Computed values

With DFT (r2SCAN), we obtain for Cu$_{3}$Ag (C2/m) an E above hull of 97 meV per atom, an E$_{coh}$ of 3.54 eV/atom, a density of states at the Fermi level of 0.28 per eV per atom, a Sommerfeld parameter γ from the bare DOS at E$_{F}$ of 2.64 mJ/(mol K²) and a ρ of 9.57 g/cm³. Calculations on LaRh2Bi2 (P21/m) with DFT (r2SCAN) yield an E above hull of 13 meV per atom, an E$_{coh}$ of 4.48 eV/atom, a density of states at the Fermi level of 0.64 per eV per atom, a Sommerfeld parameter γ from the bare DOS at E$_{F}$ of 7.50 mJ/(mol K²), a ρ of 10.67 g/cm³ and a formation energy per atom including spin-orbit coupling of -0.550 eV/atom. Calculations on Sc$_{4}$ZnSnO (Cmcm) with DFT (r2SCAN) yield an E above hull of 96 meV per atom, an E$_{coh}$ of 4.63 eV/atom, a density of states at the Fermi level of 0.32 per eV per atom, a Sommerfeld parameter γ from the bare DOS at E$_{F}$ of 5.32 mJ/(mol K²), a ρ of 4.65 g/cm³ and a formation energy per atom including spin-orbit coupling of -1.251 eV/atom. Calculations on Hf2AlB6 (P6/mmm) with a learned potential, harmonic, on a structure that the potential relaxed and DFT didn't yield an edge ratio ν$_{high}$/ν$_{low}$ of the lowest-lying vibrational band gap predicted by an ML potential (1 for a gapless spectrum) of 1.1, a vibrational zero-point energy calculated with a machine learning force field of 90.4 meV per atom and a MLIP vibrational entropy S$_{vib}$ at 298 K of 121.5 J/(mol K). With r2SCAN+rVV10, we obtain for Sr2Mg2Sb3 (C2/m) an isochoric heat capacity C$_{V}$ at T = 50 K of 72.8 J/(mol K), an isochoric heat capacity C$_{V}$ at T = 100 K of 127.4 J/(mol K), an isochoric heat capacity C$_{V}$ at T = 200 K of 158.9 J/(mol K), an isochoric heat capacity C$_{V}$ at T = 298 K of 167.3 J/(mol K), an isochoric heat capacity C$_{V}$ at T = 600 K of 172.9 J/(mol K) and an isochoric heat capacity C$_{V}$ at T = 1000 K of 173.6 J/(mol K). With DFT (r2SCAN), we obtain for Ce$_{2}$HfVN$_{5}$ (Cmc2$_{1}$) an E above hull of 58 meV per atom, an E$_{coh}$ of 6.39 eV/atom, a density of states at the Fermi level of 0.49 per eV per atom, a Sommerfeld parameter γ from the bare DOS at E$_{F}$ of 10.44 mJ/(mol K²), a ρ of 8.33 g/cm³ and a formation energy per atom including spin-orbit coupling of -1.624 eV/atom. With DFT (PBEsol), we obtain for B$_{2}$PSb (I$\bar{4}$2d) a minimum optical phonon frequency ω$_{min}$ at the Γ point (imaginary modes negative) of 155.0 1/cm, a directionally averaged linear coefficient of thermal expansion (CTE) at 300 K of 3.612 ppm/K, a Grüneisen constant γ at 300 K of 0.754, a heat capacity C$_{p}$ at 300 K of 67.40 J/(mol K) and a 298.15 K entropy of 61.84 J/(mol K). With DFT (r2SCAN), we obtain for SrMgAu$_{11}$ (C2/m) an E above hull of 34 meV per atom, an E$_{coh}$ of 3.48 eV/atom, a density of states at the Fermi level of 0.24 per eV per atom, a Sommerfeld parameter γ from the bare DOS at E$_{F}$ of 7.3 mJ/(mol K²), a ρ of 15.1 g/cm³ and a formation energy per atom including spin-orbit coupling of -0.315 eV/atom. With DFT (r2SCAN), we obtain for Sr$_{4}$PbO$_{5}$ (I4) an isochoric heat capacity C$_{V}$ at T = 50 K of 58 J/(mol K), an isochoric heat capacity C$_{V}$ at T = 100 K of 132 J/(mol K), an isochoric heat capacity C$_{V}$ at T = 200 K of 202 J/(mol K), an isochoric heat capacity C$_{V}$ at T = 298 K of 226 J/(mol K), an isochoric heat capacity C$_{V}$ at T = 600 K of 243 J/(mol K) and an isochoric heat capacity C$_{V}$ at T = 1000 K of 247 J/(mol K). Calculations on TiCuZn (P4mm) (on the lattice of TiRhZn) with PBEsol+DMFT yield an electronic specific heat coefficient of 11.373 mJ/(mol K²). With DFT (r2SCAN), we obtain for Ti$_{6}$ON$_{2}$ (P$\bar{3}$1m) an E above hull of 15 meV per atom, an E$_{coh}$ of 6.12 eV/atom, a density of states at the Fermi level of 0.67 per eV per atom, a Sommerfeld parameter γ from the bare DOS at E$_{F}$ of 14.31 mJ/(mol K²) and a ρ of 4.99 g/cm³. With PBEsol+DMFT, we obtain for Sc4PtNi2Al (R-3m) an electronic specific heat coefficient of 15.352 mJ/(mol K²). Calculations on Y3RhO (Pnma) with r2SCAN, harmonic yield a first phonon band gap edge ratio from r2SCAN (upper/lower, 1 when there is no gap) of 1.06, a r2SCAN zero-point vibrational energy of 30.5 meV per atom and an entropy of lattice vibrations at 298 K at the r2SCAN level of 174.5 J/(mol K). With r2SCAN+U, we obtain for ZnScMo$_{3}$O$_{8}$ (Cc) a vibrational contribution to the entropy at 50 K of 13 J/(mol K), a vibrational contribution to the entropy at 100 K of 53 J/(mol K), a vibrational contribution to the entropy at 200 K of 151 J/(mol K), a vibrational contribution to the entropy at 298 K of 239 J/(mol K), a vibrational contribution to the entropy at 600 K of 433 J/(mol K) and a vibrational contribution to the entropy at 1000 K of 592 J/(mol K). With PBEsol+DMFT, we obtain for VHf$_{4}$S$_{4}$Se$_{6}$ (P3m1) an electronic specific heat coefficient of 69.06 mJ/(mol K²). With r2SCAN+rVV10, we obtain for CsCu2OsCl8 (C2/m) an E above hull of 104 meV per atom, an E$_{coh}$ of 3.30 eV/atom, a density of states at the Fermi level of 0.37 per eV per atom, a Sommerfeld parameter γ from the bare DOS at E$_{F}$ of 10.4 mJ/(mol K²), a ρ of 3.92 g/cm³ and a formation energy per atom including spin-orbit coupling of -0.956 eV/atom.